Crystal; Method; Result
zirconium silicon sulfide (001)/rhombohedral lanthanum aluminate (01-12); r2SCAN+rVV10; shortest nearest-neighbour distance across the interface 2.86 Å
scandium diboride (0001)/ScAlN2(010) [wurtzite (10-10)]; r2SCAN+rVV10; "shortest nearest-neighbour distance across the interface 1.47 Å; interface dipole 3.66 eV"
Ti2InN(0001)/silicon diselenide (010); r2SCAN+rVV10; "shortest nearest-neighbour distance across the interface 2.44 Å; interface dipole -0.09 eV"
SrPd2(100)/copper zinc germanium sulfide (001); r2SCAN+rVV10; "shortest nearest-neighbour distance across the interface 2.51 Å; interface dipole -1.66 eV"
titanium aluminide (101)/Ba5Nb4O15(0001); r2SCAN+rVV10; "shortest nearest-neighbour distance across the interface 1.89 Å; interface dipole 2.09 eV"
I-42d MgGeAs2(100) on I-42d ZnGeAs2(100), fit 2; r2SCAN+rVV10; smallest atom-to-atom distance between the two slabs 2.40 Å
platinum silicide (011)/Na2HgO2(001); r2SCAN+rVV10; "shortest nearest-neighbour distance across the interface 1.57 Å; interface dipole 1.57 eV"
tantalum hemicarbide (0001)/silver gallium selenide (103); r2SCAN+rVV10; "shortest nearest-neighbour distance across the interface 2.50 Å; interface dipole 0.28 eV"
iridium oxide (100)/tricalcium tungstate (010); r2SCAN+rVV10; "shortest nearest-neighbour distance across the interface 1.94 Å; interface dipole 2.20 eV"
Fm-3m ThSe(100) on Amm2 KNbO3(100); r2SCAN+rVV10; "shortest nearest-neighbour distance across the interface 2.11 Å; interface dipole 0.871 eV"
scandium antimonide (100)/beryllium selenide (110), lattice match 2; r2SCAN+rVV10; "shortest nearest-neighbour distance across the interface 3.48 Å; interface dipole 0.184 eV"
silica(101) (I-42d)/Ba3P2O8(0001); r2SCAN+rVV10; shortest nearest-neighbour distance across the interface 2.73 Å